Calculated properties

crystal, space group, method, result
GeSc2S2Te2, I-4m2, DFT (PBE), unit cell volume 347.5 Å³; number of formula units Z 2; volume per atom 24.82 Å³
Ag16Zn8Sn7MoTe8S24, Cm, r²SCAN+rVV10, cell volume 3107 Å³; number of atoms in the cell 128
Fe4CSi3, R3, DFT-LDA, "volume of the conventional unit cell (hexagonal axes, 24 atoms) 237.7 Å³"
Ca3Hf2PbO9, P-3m1, r²SCAN+rVV10, unit cell volume 209.5 Å³; number of atoms in the cell 15; volume per atom 13.96 Å³
HfZr2SiO8, I-4, SevenNet-0 (machine-learned potential), volume of the unit cell 263.0 Å³; number of atoms in the cell 24
Ca3SnO, P4/mmm, MACE-MPA-0 (machine-learned potential), volume of the unit cell (Z = 1) 115.5 Å³
1T-TaTe2, P-3m1, HSE06+D3(BJ), unit cell volume 73.17 Å³; number of atoms in the cell 3
TiNbRu3Al, Amm2, optB88-vdW, cell volume V 176.7 Å³; number of atoms in the cell 12
Sn4S5TeSe2, Cm, r2SCAN meta-GGA, unit cell volume 623.3 Å³; number of formula units Z 2
ReMnGe2, P63/mmc, r2SCAN meta-GGA, unit cell volume 119.4 Å³; number of atoms in the cell 8; volume per atom 14.92 Å³
Sc3SbTe2, Immm, DFT (PBEsol), unit-cell volume 293.6 Å³; number of formula units Z 2; volume per atom 24.47 Å³
ordered Mg0.6Zn0.4O, C2/m, SevenNet-0 (machine-learned potential), unit cell volume 196.9 Å³; number of atoms in the cell 20
Ca4HgSn2, R-3m, PET-OMat-S (machine-learned potential), unit cell volume (hexagonal axes) 667.9 Å³; number of formula units Z 3
InVNAs, P3m1, r2SCAN meta-GGA, unit cell volume 73.17 Å³; number of atoms in the cell 4; volume per atom 18.29 Å³
Sn4NO, I41md, PET-OMat-S (machine-learned potential), unit cell volume 564.5 Å³; number of formula units Z 4; volume per atom 23.52 Å³
Tl3AgTe2, P21/m, r²SCAN+rVV10, conventional cell volume 366.0 Å³; number of atoms in the cell 12; volume per atom 30.50 Å³
ScZnInO4, R3m, MACE-MPA-0 (machine-learned potential), "unit-cell volume (hexagonal axes, 21 atoms) 275.0 Å³"
Sc6Co5Pd, Cmmm, r2SCAN meta-GGA, volume of the unit cell (24 atoms) 383.5 Å³
IrMo3Te5, P31m, r²SCAN+rVV10, volume of the conventional unit cell 243.6 Å³; number of formula units Z 1
TaNbO5, Pmn21, SevenNet-0 (machine-learned potential), volume of the conventional unit cell 201.8 Å³; number of atoms in the cell 14
Eu2BrClF2, P21/m, r2SCAN meta-GGA, volume of the conventional unit cell 252.1 Å³; number of atoms in the cell 12; volume per atom 21.01 Å³
CsYO2, R-3m, DFT (PBE), volume of the unit cell (hexagonal axes) 225.8 Å³; number of atoms in the cell 12
Ba2Pd4H, F-43m, r2SCAN meta-GGA, unit cell volume 545.4 Å³; number of formula units Z 4
nitronium nitrate (N2O5), P63/mmc, r²SCAN+rVV10, conventional cell volume (14 atoms) 158.2 Å³
rock-salt CaTe, -, revPBE+D3(BJ), cell volume (Z = 4) 243.9 Å³; volume per atom 30.48 Å³
CuSbS2, C2/c, r²SCAN+rVV10, conventional cell volume (32 atoms) 666.2 Å³
CdZrAg, P63/mmc, r2SCAN meta-GGA, unit-cell volume 117.8 Å³; number of atoms in the cell 6
ZnInAsSe, R3m, r2SCAN meta-GGA, "unit cell volume (hexagonal axes, 12 atoms) 310.1 Å³"
Cs2TiBr5I, I4mm, r²SCAN+rVV10, volume of the unit cell 626.5 Å³; number of atoms in the cell 18
Zr2Ni, I4/mcm, DFT (PBEsol), unit cell volume 212.4 Å³; number of atoms in the cell 12
Li2PtO3, C2/m, r²SCAN+D3(BJ)-ATM, cell volume V 219.9 Å³; number of formula units Z 4
Hf2CoCuGe2, P3m1, HISS+SOC, conventional cell volume 92.76 Å³; number of formula units Z 1